| crystal | space group | theory | heat of formation [eV per atom] |
|---|---|---|---|
| CuLi2P2O7 | C2/c | r2SCAN+U | -2.3 |